| Formula | Space group | Theory | Result |
|---|---|---|---|
| Li6AgBr8 | Fm-3m | r2SCAN meta-GGA | unit cell volume 1325 Å³; number of atoms in the cell 60; volume per atom 22.09 Å³ |
| rhombohedral Ca3ZnMnO6 | R-3c | r2SCAN+U | unit cell volume (hexagonal axes) 762.3 Å³; number of atoms in the cell 66 |
| tetragonal SnPb2S3 | I4/mmm | DFT (PBE) | volume of the conventional unit cell 317.0 Å³; number of atoms in the cell 12 |
| trigonal Lu3Nb6C8 | P-31m | r2SCAN meta-GGA | conventional cell volume (34 atoms) 435.9 Å³; volume per atom 12.82 Å³ |
| rhombohedral Ca3Ni7Zn2 | R-3m | r2SCAN meta-GGA | volume of the unit cell (hexagonal axes, 36 atoms) 531.4 Å³ |
| Sr2Pd3Bi3 | Immm | r2SCAN+rVV10 | cell volume (32 atoms) 852.2 Å³ |
| 3C-carborundum | - | SCAN | cell volume V (8 atoms) 82.40 Å³; volume per atom 10.30 Å³ |
| tetragonal LaRhGa3 | I4mm | DFT (PBEsol) | conventional cell volume (Z = 2) 192.9 Å³ |
| tetragonal Al4AsO3 | I4/mmm | HISS | unit-cell volume 214.2 Å³; number of formula units Z 2 |
| arsenopyrite-type FeAsSe | - | r2SCAN meta-GGA | volume of the conventional unit cell 188.3 Å³; number of formula units Z 4; volume per atom 15.69 Å³ |
| Sc3RuCoAl2Ga2 | Pm | DFT (PBEsol) | unit cell volume 145.8 Å³; number of formula units Z 1 |
| rhombohedral Bi2FeInO6 | R3 | DFT (PBE) | conventional cell volume (hexagonal axes) 421.0 Å³; number of formula units Z 3 |
| cubic Cs2PdAt6 | Fm-3m | r2SCAN+rVV10 | volume of the unit cell 1522 Å³; number of formula units Z 4; volume per atom 42.27 Å³ |
| CaNi3Si2 | P6/mmm | PET-OMat-S (machine-learned potential) | cell volume V (Z = 1) 84.28 Å³ |
| tetragonal Cs2Li2BrCl3 | P-4m2 | DFT (PBE) | volume of the conventional unit cell 246.5 Å³; number of formula units Z 1 |
| monoclinic C16H6CoN10 | P21/c | r2SCAN+rVV10 | volume of the unit cell (66 atoms) 814.4 Å³ |